First-principles data

Calculations on CuTm3O6 in P-1 with r2SCAN yield an electron density of states mass of 2.6 m_e, an effective density of conduction states at 300 K of 1e+20 per cm³, a distance to the next conduction band of 4.71 eV, a hole mass of 1.5 m_e, a hole density of states mass of 6.2 m_e and an effective density of valence states at 300 K of 3.9e+20 per cm³.
Calculations on SnAuYTe3 in P2_1/m with r2SCAN+rVV10 yield an electron density of states mass of 0.80 m_e, an effective density of conduction states at 300 K of 1.8e+19 per cm³, a distance to the next conduction band of 0.44 eV, a hole mass of 0.34 m_e, a hole density of states mass of 1.3 m_e and an effective density of valence states at 300 K of 3.9e+19 per cm³.
Calculations on AcPr2Tl3S6 in C2/m with r2SCAN+rVV10 yield an electron density of states mass of 2.4 m_e, an effective density of conduction states at 300 K of 9.1e+19 per cm³, a distance to the next conduction band of 0.12 eV, a hole mass of 0.39 m_e, a hole density of states mass of 0.39 m_e and an effective density of valence states at 300 K of 6.1e+18 per cm³.
Calculations on Gd4Mo4O11 in Pbam with r2SCAN+U yield an electron density of states mass of 7.0 m_e, an effective density of conduction states at 300 K of 4.6e+20 per cm³, a distance to the next conduction band of its spin of 0.01 eV, a hole mass of 5.8 m_e, a hole density of states mass of 6.5 m_e and an effective density of valence states at 300 K of 4.2e+20 per cm³.
With r2SCAN+U+rVV10, we obtain for Fe2ZnCl8 in C2/m an electron density of states mass of 16 m_e, an effective density of conduction states at 300 K of 1.7e+21 per cm³, a distance to the next conduction band of its spin of 0.00 eV, a hole mass of 4.0 m_e, a hole density of states mass of 5.7 m_e and an effective density of valence states at 300 K of 3.5e+20 per cm³.
With r2SCAN+rVV10, we obtain for C16H13NO3S in P-1 an electron density of states mass of 11 m_e, an effective density of conduction states at 300 K of 9.5e+20 per cm³, a distance to the next conduction band of 0.00 eV, a hole mass of 4.4 m_e, a hole density of states mass of 3.8 m_e and an effective density of valence states at 300 K of 1.9e+20 per cm³.
Calculations on Mn2Fe3CrP6O24 in P1 with r2SCAN+U yield an electron density of states mass of 6.5 m_e, an effective density of conduction states at 300 K of 4.2e+20 per cm³, a distance to the next conduction band of its spin of 0.07 eV, a distance to the conduction bottom of the other spin of 1.99 eV, a hole mass of 2.9 m_e and a hole density of states mass of 2.9 m_e.
Calculations on BeRb2GeSe4 in Fddd with r2SCAN+rVV10 yield an electron density of states mass of 5.3 m_e, an effective density of conduction states at 300 K of 3.1e+20 per cm³, a distance to the next conduction band of 0.00 eV, a hole mass of 1.5 m_e, a hole density of states mass of 2.1 m_e and an effective density of valence states at 300 K of 7.7e+19 per cm³.
Calculations on HgAg2SiTeSe3 in Cm with r2SCAN+rVV10 yield an electron density of states mass of 0.11 m_e, an effective density of conduction states at 300 K of 9.4e+17 per cm³, a distance to the next conduction band of 1.70 eV, a hole mass of 0.79 m_e, a hole density of states mass of 1.8 m_e and an effective density of valence states at 300 K of 6.1e+19 per cm³.
With r2SCAN+U, we obtain for WTiCrO6 in P4_2nm an electron density of states mass of 1.9 m_e, an effective density of conduction states at 300 K of 6.7e+19 per cm³, a distance to the next conduction band of its spin of 0.43 eV, a distance to the conduction bottom of the other spin of 0.48 eV, a hole mass of 3.3 m_e and a hole density of states mass of 11 m_e.
With r2SCAN+rVV10, we obtain for SnPuInBr6 in P-31c an electron density of states mass of 15 m_e, an effective density of conduction states at 300 K of 1.5e+21 per cm³, a distance to the next conduction band of its spin of 0.00 eV, a distance to the conduction bottom of the other spin of 1.64 eV, a hole mass of 1.1 m_e and a hole density of states mass of 0.60 m_e.
With r2SCAN+U, we obtain for AmTiSiO5 in Cc an electron density of states mass of 22 m_e, an effective density of conduction states at 300 K of 2.6e+21 per cm³, a distance to the next conduction band of its spin of 1.02 eV, a hole mass of 13 m_e, a hole density of states mass of 14 m_e and an effective density of valence states at 300 K of 1.3e+21 per cm³.
With r2SCAN, we obtain for SnSrF6 in Fm-3m an electron density of states mass of 0.72 m_e, an effective density of conduction states at 300 K of 1.5e+19 per cm³, a distance to the next conduction band of 3.43 eV, a hole mass of 7.9 m_e, a hole density of states mass of 26 m_e and an effective density of valence states at 300 K of 3.2e+21 per cm³.
With r2SCAN+rVV10, we obtain for LaCaAsS in R3m an electron density of states mass of 0.94 m_e, an effective density of conduction states at 300 K of 2.3e+19 per cm³, a distance to the next conduction band of 1.99 eV, a hole mass of 0.86 m_e, a hole density of states mass of 1.3 m_e and an effective density of valence states at 300 K of 3.9e+19 per cm³.
With r2SCAN+rVV10, we obtain for LiKGeCl4 in P2_1/m an electron density of states mass of 4.0 m_e, an effective density of conduction states at 300 K of 2e+20 per cm³, a distance to the next conduction band of 0.00 eV, a hole mass of 2.0 m_e, a hole density of states mass of 2.5 m_e and an effective density of valence states at 300 K of 1e+20 per cm³.
With r2SCAN+rVV10, we obtain for Cs5AsSe4F2 in Amm2 an electron density of states mass of 0.91 m_e, an effective density of conduction states at 300 K of 2.2e+19 per cm³, a distance to the next conduction band of 1.71 eV, a hole mass of 13 m_e, a hole density of states mass of 9.9 m_e and an effective density of valence states at 300 K of 7.9e+20 per cm³.
Calculations on RbTlFeBr4 in P21 with r2SCAN+U+rVV10 yield an electron density of states mass of 11 m_e, an effective density of conduction states at 300 K of 8.9e+20 per cm³, a distance to the next conduction band of its spin of 0.23 eV, a hole mass of 6.6 m_e, a hole density of states mass of 5.4 m_e and an effective density of valence states at 300 K of 3.1e+20 per cm³.
Calculations on Sc2BiTl3S6 in C2/m with r2SCAN yield an electron density of states mass of 0.60 m_e, an effective density of conduction states at 300 K of 1.2e+19 per cm³, a distance to the next conduction band of 0.91 eV, a hole mass of 0.41 m_e, a hole density of states mass of 0.46 m_e and an effective density of valence states at 300 K of 7.8e+18 per cm³.
Calculations on Rb3Sm2YTe6 in C2/m with r2SCAN+rVV10 yield an electron density of states mass of 1.3 m_e, an effective density of conduction states at 300 K of 3.9e+19 per cm³, a distance to the next conduction band of 0.22 eV, a hole mass of 0.54 m_e, a hole density of states mass of 1.1 m_e and an effective density of valence states at 300 K of 2.7e+19 per cm³.
Calculations on LiMgInO3 in Imm2 with r2SCAN yield an electron density of states mass of 0.34 m_e, an effective density of conduction states at 300 K of 4.9e+18 per cm³, a hole mass of 1.9 m_e, a hole density of states mass of 5.0 m_e, an effective density of valence states at 300 K of 2.8e+20 per cm³ and a distance to the next valence band of 0.12 eV.
With r2SCAN, we obtain for Ba2CaIn2O6 in I4/mmm an electron density of states mass of 0.37 m_e, an effective density of conduction states at 300 K of 5.6e+18 per cm³, a distance to the next conduction band of 1.86 eV, a hole mass of 1.0 m_e, a hole density of states mass of 2.0 m_e and an effective density of valence states at 300 K of 6.9e+19 per cm³.
With r2SCAN+rVV10, we obtain for UAcRb2S4 in P2/m an electron density of states mass of 0.42 m_e, an effective density of conduction states at 300 K of 6.9e+18 per cm³, a distance to the next conduction band of its spin of 0.05 eV, a distance to the conduction bottom of the other spin of 0.25 eV, a hole mass of 2.2 m_e and a hole density of states mass of 3.5 m_e.
Calculations on K2H2S in I4/mmm with r2SCAN yield an electron density of states mass of 1.3 m_e, an effective density of conduction states at 300 K of 3.7e+19 per cm³, a distance to the next conduction band of 1.64 eV, a hole mass of 4.0 m_e, a hole density of states mass of 6.4 m_e and an effective density of valence states at 300 K of 4.1e+20 per cm³.
With r2SCAN+rVV10, we obtain for PaTl2Br4Cl2 in C2/m an electron density of states mass of 4.3 m_e, an effective density of conduction states at 300 K of 2.3e+20 per cm³, a distance to the next conduction band of its spin of 0.01 eV, a distance to the conduction bottom of the other spin of 0.20 eV, a hole density of states mass of 11 m_e and an effective density of valence states at 300 K of 9.3e+20 per cm³.
Calculations on Pt(NH3)2(OH)Cl·H2O in P21/c with r2SCAN+rVV10 yield an electron density of states mass of 9.8 m_e, an effective density of conduction states at 300 K of 7.7e+20 per cm³, a distance to the next conduction band of 0.00 eV, a hole mass of 47 m_e, a hole density of states mass of 23 m_e and an effective density of valence states at 300 K of 2.7e+21 per cm³.
With r2SCAN+rVV10, we obtain for Na2NpGeTe4 in P2/m an electron density of states mass of 11 m_e, an effective density of conduction states at 300 K of 8.9e+20 per cm³, a distance to the next conduction band of its spin of 0.00 eV, a hole mass of 0.70 m_e, a hole density of states mass of 1.7 m_e and an effective density of valence states at 300 K of 5.4e+19 per cm³.
Calculations on ZnSnB2O6 in R-3 with r2SCAN yield an electron density of states mass of 0.56 m_e, an effective density of conduction states at 300 K of 1.1e+19 per cm³, a distance to the next conduction band of 3.16 eV, a hole mass of 1.8 m_e, a hole density of states mass of 6.6 m_e and an effective density of valence states at 300 K of 4.2e+20 per cm³.
Calculations on C8H12N6O6 in P2_1/c with r2SCAN+rVV10 yield an electron density of states mass of 8.7 m_e, an effective density of conduction states at 300 K of 6.5e+20 per cm³, a distance to the next conduction band of 0.00 eV, a hole mass of 5.1 m_e, a hole density of states mass of 7.7 m_e and an effective density of valence states at 300 K of 5.4e+20 per cm³.
Calculations on V2LiO5 in Pmn2_1 with r2SCAN+U yield an electron density of states mass of 18 m_e, an effective density of conduction states at 300 K of 1.9e+21 per cm³, a distance to the next conduction band of its spin of 0.00 eV, a hole mass of 7.5 m_e, a hole density of states mass of 11 m_e and an effective density of valence states at 300 K of 8.9e+20 per cm³.
Calculations on K2FeAlB2P4O18H2 in P1 with r2SCAN+U yield an electron density of states mass of 26 m_e, an effective density of conduction states at 300 K of 3.2e+21 per cm³, a distance to the next conduction band of its spin of 0.04 eV, a hole mass of 8.6 m_e, a hole density of states mass of 8.5 m_e and an effective density of valence states at 300 K of 6.2e+20 per cm³.
With r2SCAN+rVV10, we obtain for HgCuTlS2 in P2/c an electron density of states mass of 0.37 m_e, an effective density of conduction states at 300 K of 5.6e+18 per cm³, a distance to the next conduction band of 0.99 eV, a hole mass of 0.89 m_e, a hole density of states mass of 1.1 m_e and an effective density of valence states at 300 K of 2.7e+19 per cm³.
With r2SCAN+rVV10, we obtain for Sn2Tl2KBr7 in Imm2 an electron density of states mass of 2.3 m_e, an effective density of conduction states at 300 K of 8.6e+19 per cm³, a distance to the next conduction band of 0.00 eV, a hole mass of 0.39 m_e, a hole density of states mass of 3.5 m_e and an effective density of valence states at 300 K of 1.6e+20 per cm³.